Computed values

* CaMn2Au4 (I4/mmm): DFT (r2SCAN) conventional cell volume 261.7 Å³, number of formula units Z 2
* MgGeAs<sub>2</sub> (magnesium germanium arsenide) (I-42d): mBEEF volume of the conventional unit cell 394.6 Å³, number of atoms in the cell 16, volume per atom 24.66 Å³
* TeSeO4 (C2): hybrid DFT (HSE06) unit cell volume (Z = 2) 182.0 Å³
* Si3Ge (Cc): DFT-PBE unit-cell volume (16 atoms) 308.5 Å³, volume per atom 19.28 Å³
* Hg<sub>7</sub>S<sub>6</sub>Se (Imm2): DFT (r2SCAN) conventional cell volume 746.0 Å³, number of formula units Z 2, volume per atom 26.64 Å³
* Cr<sub>2</sub>Al (I4/mmm): DFT (r2SCAN) cell volume 80.22 Å³, number of formula units Z 2
* t-hafnium oxide: DFT (r2SCAN) volume of the unit cell (6 atoms) 66.56 Å³
* LiTm<sub>2</sub>PS<sub>2</sub> (P-3m1): DFT (r2SCAN) conventional cell volume (6 atoms) 122.5 Å³
* Pt<sub>2</sub>GeSi (Pmn2<sub>1</sub>): SevenNet-0 (machine-learned potential) volume of the unit cell 130.6 Å³, number of formula units Z 2, volume per atom 16.32 Å³
* Ca<sub>2</sub>RhAu (Fm-3m): DFT (r2SCAN) unit-cell volume (Z = 4) 342.9 Å³
* SbO<sub>2</sub> (antimony tetroxide) (Pna2<sub>1</sub>): PBE0 conventional cell volume 312.2 Å³, number of atoms in the cell 24, volume per atom 13.01 Å³
* In<sub>2</sub>Al<sub>2</sub>NAs<sub>3</sub> (Cmmm): DFT-PBEsol volume of the conventional unit cell 290.8 Å³, number of formula units Z 2, volume per atom 18.18 Å³
* LiPtZnAl (F-43m): DFT (r2SCAN) unit cell volume (Z = 4) 221.0 Å³, volume per atom 13.81 Å³
* AgMg<sub>2</sub>AlS<sub>4</sub> (I-42m): r²SCAN+rVV10 volume of the conventional unit cell 347.8 Å³, number of formula units Z 2, volume per atom 21.74 Å³
* MgZnO<sub>2</sub> (R-3m): DFT (r2SCAN) cell volume V (hexagonal axes) 228.2 Å³, number of atoms in the cell 24
* TaNbSe5 (Cm): MACE-MPA-0 (machine-learned potential) volume of the unit cell (14 atoms) 476.6 Å³
* Ba5S4Se (C2/m): hybrid DFT (HSE06) cell volume 672.0 Å³, number of formula units Z 2
* CdNbF6 (Fm-3m): DFT (LDA) volume of the unit cell (32 atoms) 558.4 Å³
* Sr8Ni4O15 (C2/m): DFT (r2SCAN) volume of the conventional unit cell (Z = 2) 708.5 Å³
* In<sub>2</sub>Nb<sub>3</sub>S<sub>6</sub> (R32): r²SCAN+rVV10 cell volume (hexagonal axes, 33 atoms) 710.2 Å³
* Cu<sub>2</sub>ZnSnSe<sub>4</sub> (CZTSe) (I-42m): DFT-PBE unit-cell volume (Z = 2) 389.5 Å³
* InB<sub>5</sub>N<sub>3</sub>P<sub>3</sub> (P-6m2): rev-vdW-DF2 unit cell volume (Z = 1) 169.5 Å³
* K<sub>3</sub>Sn(CO<sub>3</sub>)(PO<sub>4</sub>) (P2<sub>1</sub>/m): DFT (r2SCAN) conventional cell volume 428.0 Å³, number of atoms in the cell 26, volume per atom 16.46 Å³
* scheelite scandium vanadate: DFT-PBEsol cell volume 246.8 Å³, number of formula units Z 4
* ZnAl<sub>6</sub>SnN<sub>8</sub> (Pm): SevenNet-l3i5 (machine-learned potential) cell volume 182.6 Å³, number of atoms in the cell 16
* zinc-blende cadmium sulfide: r²SCAN+rVV10 conventional cell volume (Z = 4) 200.0 Å³
* PtTe<sub>5</sub> (P2/m): hybrid DFT (HSE06) unit-cell volume (Z = 1) 177.9 Å³
* B2 VRu (Pm-3m): DFT-PBEsol cell volume (2 atoms) 26.22 Å³
* Ba<sub>4</sub>HfO<sub>6</sub> (R-3c): DFT-PBE unit cell volume (hexagonal axes, Z = 6) 1241 Å³
* mullite-type Bi<sub>2</sub>Fe<sub>4</sub>O<sub>9</sub>: r²SCAN+U unit cell volume (Z = 2) 410.4 Å³
* Pb<sub>3</sub>ZrTi<sub>2</sub>O<sub>9</sub> (P-3m1): SevenNet-l3i5 (machine-learned potential) unit cell volume 202.5 Å³, number of atoms in the cell 15, volume per atom 13.50 Å³
* HfRh<sub>5</sub>P (P4/mmm): DFT (r2SCAN) conventional cell volume (Z = 1) 102.2 Å³